Calculated properties

When monoclinic La7Cu16ScO32 [C2] is calculated with DFT-HSE06, the unit cell volume (112 atoms) is 1314 Å³.
When In2AsSb [Pmn21] is calculated with DFT-PBEsol, the unit cell volume is 250.3 Å³, the number of formula units Z is 2 and the volume per atom is 31.28 Å³.
We ran DFT-r2SCAN on Ba2Tl2O5 [Ima2] and found that its unit cell volume is 656.6 Å³ and its number of formula units Z is 4.
We ran DFT-r2SCAN on SrRh5P3 [Cmcm] and found that its unit cell volume is 573.8 Å³ and its number of formula units Z is 4.